DFT results

Q: What does HSE06+D3(BJ) give for AsAt3 [R-3]?
A: The theoretical smallest direct gap is 2.057 eV and the hole mass (harmonic mean over directions) is 0.628 m_e.

Task: estimate the v2-sregTM result for Ge3SiC4 [Pm].
Answer: density of states within about 0.2 eV of the Fermi level 0.213 states/eV per atom

Task: estimate the DFT-r2SCAN result for LaNiPdSnSb [P4/nmm].
Answer: absorption of a small sphere in water (400 to 700 nm) 19 μm²/μm³ and absorption of a small sphere in water (700 to 1350 nm) 8.1 μm²/μm³

Task: estimate the DFT-HSE06 result for CoGaAsO [P4/nmm].
Answer: sizes of the largest moments within atomic spheres (Co) 1.56 μB and sizes of the largest moments within atomic spheres (As) 0.15 μB

Task: estimate the DFT-r2SCAN result for Na2CaMgF6 [P21/c].
Answer: mean Bader basin volume (Na) 8.4 Å³, mean Bader basin volume (Ca) 11.4 Å³, mean Bader basin volume (Mg) 4.4 Å³ and mean Bader basin volume (F) 15.6 Å³

Task: estimate the DFT-PBEsol result for InBiTe2 [R3m].
Answer: lowest optical phonon at the zone centre (negative if imaginary) 48.16 cm⁻¹

Task: estimate the DFT-r2SCAN result for Ta2CuGa3 [P63/mmc].
Answer: shear modulus 111 GPa and Young's modulus 276 GPa

Task: estimate the r2SCAN, quasi-harmonic to first order result for G-phase Zr6Co16Ge7.
Answer: mean linear thermal expansion at 300 K by r2SCAN 10.27 10⁻⁶/K, mean linear thermal expansion from 300 to 1000 K by r2SCAN 11.1 10⁻⁶/K, mean Grüneisen parameter at 300 K by r2SCAN 1.80 and thermal pressure coefficient at 300 K by r2SCAN 5.20 MPa/K

Q: What does HSE06+D3 give for POF3 [R3m]?
A: The theoretical least direct gap is 8.29 eV, the density is 2.08 g/cm³ and the energy above competing phases is 22 meV/atom.
In experiments on POF3 (phase not stated), the density is 1.7 g/cm³ (at the melting point).

Task: estimate the r2SCAN shifted to the HSE06 gap result for Ba4NpN5 [I4].
Answer: refractive index at 589 nm (across c) 2.91 and refractive index at 589 nm (along c) 2.64

Q: What does r2SCAN with HSE06 band edges give for V_O in hafnium silicate [I41/amd] (under the most favorable growth conditions for the defect) (remark: further charges may be stable)?
A: The formation energy with Fermi level in mid gap is 1.53 eV.

Q: What does DFT-r2SCAN give for CaYRh4Sn2 [P-6m2]?
A: The absorption of a small sphere in water (400 to 700 nm) is 20 μm²/μm³ and the absorption of a small sphere in water (700 to 1350 nm) is 5.6 μm²/μm³.